{"formula": "Ca1 Cu2 O3", "sg": "Pmmn", "xc": "PBEsol+U", "static permittivity": 14.0}
{"formula": "2H-AgAlO2", "xc": "DFT-HSE06", "static permittivity": 9.7}
{"formula": "Ag2 F8 Pt1", "sg": "C2/m", "xc": "r²SCAN and HSE06", "static permittivity": 6.8}
{"formula": "Al1 Bi3 S6", "sg": "Cmc21", "xc": "r²SCAN and r²SCAN+rVV10", "static permittivity": 61.2}
{"formula": "B6 F2 Li2 O9", "sg": "Cc", "xc": "DFT-r2SCAN", "static permittivity": 4.7}
{"formula": "Cl2 I1 Na1", "sg": "C2/c", "xc": "DFT-r2SCAN", "static permittivity": 10.0}
{"formula": "ordered Sr0.25Ba0.75S", "sg": "Cmmm", "xc": "DFT-PBEsol", "static permittivity": 14.2}
{"formula": "B1 Be2 F2 O3 Rb1", "sg": "R32", "xc": "r²SCAN+D3(BJ)", "static permittivity": 4.7}
{"formula": "Y3AgO6", "sg": "P2/m", "xc": "DFT-r2SCAN", "static permittivity": 18.6}
{"formula": "NaCl-type BaO", "xc": "DFT-r2SCAN", "static permittivity": 59.3, "expt.": "static permittivity 32.8"}